Q: What does PBEsol give for Zr3In (Pm-3n)?
A: The lowest optical phonon frequency at Γ (imaginary shown as negative) is 94.66 cm^-1, the mean linear expansion coefficient α at 300 K is 9.041 ×10⁻⁶ K⁻¹, the Grüneisen parameter at 300 K is 1.520, the C$_{p}$ at 300 K is 100.20 J/(mol K) and the S_298.15 is 151.60 J/(mol K).

Q: What does r2SCAN, harmonic give for monoclinic ruthenium monophosphide (RuP) (P2$_{1}$/c, #14)?
A: The r2SCAN ratio of the top to the bottom of the first phonon gap (1 if gapless) is 1, the E$_{ZPE}$ (r2SCAN) is 47.5 meV per atom and the harmonic vibrational entropy at 298 K from r2SCAN is 48.6 J/(mol K).

Task: estimate the r²SCAN result for tetragonal platinum copper antimonide Pt$_{6}$CuSb (P4/mmm, #123).
Answer: energy above the convex hull 41 meV per atom, cohesion energy 5.23 eV per atom, electronic density of states at the Fermi level N(E$_{F}$) 0.77 per eV per atom, bare electronic specific heat coefficient γ 14.48 mJ/(mol K²), mass density 18.16 g/cm^3 and formation energy per atom including spin-orbit coupling -0.134 eV per atom

Task: estimate the r²SCAN result for tetragonal barium gallium arsenide Ba$_{5}$Ga$_{2}$As (I4/mcm, #140).
Answer: energy above the convex hull 35 meV per atom, cohesion energy 2.98 eV per atom, electronic density of states at the Fermi level N(E$_{F}$) 0.45 per eV per atom, bare electronic specific heat coefficient γ 8.48 mJ/(mol K²) and mass density 4.88 g/cm^3

Task: estimate the r2SCAN+U result for Na3NiF6 (P21/c).
Answer: lattice vibrational entropy at 50 K 19 J/(mol K), lattice vibrational entropy at 100 K 70 J/(mol K), lattice vibrational entropy at 200 K 174 J/(mol K), lattice vibrational entropy at 298 K 255 J/(mol K), lattice vibrational entropy at 600 K 416 J/(mol K) and lattice vibrational entropy at 1000 K 540 J/(mol K)

Q: What does r²SCAN give for tetragonal TaNbPd intermetallic (P4/nmm, #129)?
A: The energy above the convex hull is 0.0 meV per atom, the cohesion energy is 6.43 eV per atom, the electronic density of states at the Fermi level N(E$_{F}$) is 0.70 per eV per atom, the bare electronic specific heat coefficient γ is 4.98 mJ/(mol K²), the mass density is 12.44 g/cm^3 and the formation energy per atom including spin-orbit coupling is -0.268 eV per atom.

Task: estimate the r2SCAN, harmonic result for orthorhombic lanthanum manganese silicide LaMn$_{4}$Si$_{2}$ (Cmmm, #65).
Answer: r2SCAN ratio of the top to the bottom of the first phonon gap (1 if gapless) 1.23, E$_{ZPE}$ (r2SCAN) 34.7 meV per atom and harmonic vibrational entropy at 298 K from r2SCAN 213.5 J/(mol K)

Q: What does PBEsol+DMFT give for orthorhombic Zr$_{3}$Co$_{3}$Zn$_{2}$Hg intermetallic (Ama2, #40) (67% unlike-species pairs, Pm ordering)?
A: The linear specific heat coefficient γ is 24.714 mJ/(mol K²).

Task: estimate the r2SCAN+rVV10 result for rhombohedral La$_{2}$TeI$_{2}$ (R-3m, #166).
Answer: heat capacity C$_{v}$ at 50 K 72.5 J/(mol K), heat capacity C$_{v}$ at 100 K 105.5 J/(mol K), heat capacity C$_{v}$ at 200 K 119.5 J/(mol K), heat capacity C$_{v}$ at 298 K 122.0 J/(mol K), heat capacity C$_{v}$ at 600 K 124.0 J/(mol K) and heat capacity C$_{v}$ at 1000 K 124.5 J/(mol K)

Q: What does r²SCAN give for rhombohedral copper metagermanate (CuGeO$_{3}$) (R-3, #148)?
A: The heat capacity C$_{v}$ at 50 K is 16.5 J/(mol K), the heat capacity C$_{v}$ at 100 K is 40.5 J/(mol K), the heat capacity C$_{v}$ at 200 K is 72.0 J/(mol K), the heat capacity C$_{v}$ at 298 K is 90.5 J/(mol K), the heat capacity C$_{v}$ at 600 K is 113.0 J/(mol K) and the heat capacity C$_{v}$ at 1000 K is 120.0 J/(mol K).

Task: estimate the PBEsol+DMFT result for monoclinic iron ruthenium phosphide FeRuP$_{2}$ (C2, #5).
Answer: linear specific heat coefficient γ 6.568 mJ/(mol K²)

Task: estimate the r²SCAN result for orthorhombic YNiGaAl$_{3}$ intermetallic (Cmcm, #63).
Answer: energy above the convex hull 23 meV per atom, cohesion energy 4.34 eV per atom, electronic density of states at the Fermi level N(E$_{F}$) 0.33 per eV per atom, bare electronic specific heat coefficient γ 4.74 mJ/(mol K²) and mass density 4.87 g/cm^3